formula & space group & functional & result \\
\hline
CoIr$_{5}$Cu$_{2}$Al$_{6}$ & Pm & DFT-PBEsol & cell volume V (14 atoms) 191.3 Å³ \\
V$_{3}$Ta$_{2}$Al & P4/mmm & hybrid DFT (HSE06) & cell volume V 90.90 Å³; number of formula units Z 1 \\
ScY$_{2}$P & R$\bar{3}$m & DFT (r2SCAN) & cell volume V (hexagonal axes) 334.9 Å³; number of atoms in the cell 12 \\
Sc$_{5}$Sb$_{4}$Te & I4/m & WC & cell volume V 492.9 Å³; number of formula units Z 2 \\
SnSiO4 & P-3m1 & MACE-MPA-0 (machine-learned potential) & cell volume V 267.2 Å³; number of formula units Z 2 \\
Rb$_{2}$ZnSnTe$_{4}$ & Fddd & r2SCAN+rVV10 & cell volume V (64 atoms) 2548 Å³ \\
HgZnSeTe & P3m1 & r2SCAN+D3(BJ) & cell volume V (4 atoms) 113.8 Å³; volume per atom 28.44 Å³ \\
In$_{3}$B$_{2}$P$_{5}$ & P4/mmm & PET-OMat-S (machine-learned potential) & cell volume V 174.4 Å³; number of atoms in the cell 10; volume per atom 17.44 Å³ \\
rhombohedral vanadium triiodide & - & r2SCAN+rVV10 & cell volume V (hexagonal axes) 837.8 Å³; number of formula units Z 6 \\
Mg$_{16}$Cd$_{7}$SnSe$_{8}$S$_{16}$ & P1 & HSEsol & cell volume V (Z = 1) 1166 Å³; volume per atom 24.29 Å³ \\
CaZn$_{2}$Sb$_{2}$ & Amm2 & PET-OMat-S (machine-learned potential) & cell volume V 265.4 Å³; number of formula units Z 2; volume per atom 26.54 Å³ \\
MgZn$_{2}$Te$_{3}$ & I$\bar{4}$m2 & PET-OMAD-S (machine-learned potential) & cell volume V 356.4 Å³; number of formula units Z 2 \\
NaErTe2 & R-3m & optB86b-vdW & cell volume V (hexagonal axes) 367.3 Å³; number of atoms in the cell 12 \\
BaSm2CuO5 & Pnma & HSE06+D3 & cell volume V (Z = 4) 501.8 Å³ \\
InP (indium phosphide) & - & r2SCAN+rVV10 & cell volume V (Z = 4) 203.9 Å³ \\
Ta$_{2}$TiNi$_{6}$Al$_{3}$ & Immm & EAM (force field) & cell volume V (Z = 2) 331.3 Å³ \\
Cl (chlorine) & I4/m & r2SCAN+D3(BJ) & cell volume V 481.7 Å³; number of atoms in the cell 16 \\
SrCuBiAs & P4/nmm & r2SCAN+rVV10 & cell volume V (8 atoms) 199.0 Å³ \\
NO$_{2}$ (nitrogen dioxide) & Cmc2$_{1}$ & r2SCAN+D4 & cell volume V 317.8 Å³; number of atoms in the cell 24 \\
AuSn$_{2}$Sb$_{2}$ & Pbam & r2SCAN+rVV10 & cell volume V 260.1 Å³; number of formula units Z 2 \\
TiAl (titanium aluminide) & Pnma & SevenNet-0 (machine-learned potential) & cell volume V (8 atoms) 131.2 Å³ \\
HfNbCN & R3m & DFT (LDA) & cell volume V (hexagonal axes, Z = 3) 132.9 Å³; volume per atom 11.08 Å³ \\
LiMg$_{4}$InO$_{6}$ & Cmmm & r2SCAN+rVV10 & cell volume V (24 atoms) 231.8 Å³ \\
Zr2Co3Ge & P63/mmc & DFT (r2SCAN) & cell volume V (Z = 2) 169.2 Å³; volume per atom 14.10 Å³ \\
AlBP$_{2}$ & P$\bar{4}$m2 & DFT (LDA) & cell volume V (4 atoms) 61.43 Å³; volume per atom 15.36 Å³ \\
Rb$_{2}$HfF$_{6}$ (rubidium hexafluorohafnate) & Fm$\bar{3}$m & mBEEF & cell volume V (36 atoms) 692.7 Å³ \\
WMo3S8 & Cm & PET-OMat-S+D3(BJ) (machine-learned potential) & cell volume V 420.5 Å³; number of formula units Z 2 \\
CuMgCrTe$_{3}$ & P3m1 & r2SCAN+rVV10 & cell volume V 1724 Å³; number of atoms in the cell 72 \\
W$_{3}$Ti$_{2}$Al$_{4}$ & C222 & EAM (force field) & cell volume V 316.1 Å³; number of formula units Z 2; volume per atom 17.56 Å³ \\
Cd4GeSe6 & Cc & r2SCAN+rVV10 & cell volume V (Z = 4) 1162 Å³ \\
YIn$_{5}$I$_{8}$ & C2 & r2SCAN+rVV10 & cell volume V (Z = 2) 1095 Å³ \\
CaSe2 & I4/mmm & r2SCAN+rVV10 & cell volume V (6 atoms) 158.4 Å³; volume per atom 26.40 Å³ \\